Task: estimate the DFT (r2SCAN) result for calcium palladium oxide (Ca₂Pd₃O₈) [C2/m, No. 12].
Answer: energy above the convex hull 5 meV per atom, E_coh per atom 4.44 eV/atom and density ρ 5.29 g/cm³

Task: estimate the DFT (r2SCAN) result for Hf₂Sn intermetallic [Pnma, No. 62].
Answer: density ρ 12.25 g/cm³, ΔE vs. competing phases 28 meV per atom, E_coh per atom 5.69 eV/atom and Fermi-level density of states 0.65 per eV per atom

Task: estimate the r2SCAN+rVV10 with HSE06 band edges result for a rhombohedral Bi₃Se₄(0001)/orthorhombic PtO₂(110) stack (remark: this method failed a lab check: a barrier's change between two metals on one substrate).
Answer: Schottky barrier height for electrons 0.749 eV and Schottky barrier height for holes 1.36 eV

Task: estimate the DFT (r2SCAN) result for bismuth rhodium oxide (BiRhO₃) [R3c, No. 161] (at 300 K).
Answer: percentage ratio of third-order to harmonic forces under classical thermal sampling 16, percentage share of four-phonon interactions in the scattering of heat-conducting phonons 5 and percent of lattice heat conduction due to interband phonon tunneling 3

Q: What does PBEsol+SOC give for FeGa intermetallic [Pm3̄m, No. 221] (on the lattice of FeAl)?
A: The net magnetization is 0.3 μB/atom.

Task: estimate the r2SCAN shifted to the HSE06 gap result for Y3BO6 [Cmc21].
Answer: threshold energy for direct absorption of 1 per micrometer 6.44 eV, calculated offset of the absorption onset above the band gap 0.36 eV, threshold energy for direct absorption of 10 per micrometer 6.77 eV, direct contribution to the absorption coefficient at 589 nm 0.00 per μm and ideal solar cell efficiency η (thickness L = 0.5 μm, direct absorption) 0.0 %

Q: What does r2SCAN+rVV10 give for the (103) facet of AsMgPSn [I2₁2₁2₁, No. 24] (remark: may be polar)?
A: The surface energy σ is 0.9 J m⁻².

Task: estimate the r2SCAN shifted to the HSE06 gap result for EuGeN₂ [I4̄2d, No. 122].
Answer: calculated offset of the absorption onset above the band gap 0.40 eV, threshold energy for direct absorption of 10 per micrometer 2.73 eV, direct contribution to the absorption coefficient at 589 nm 0.00 per μm and ideal solar cell efficiency η (thickness L = 0.5 μm, direct absorption) 8.5 %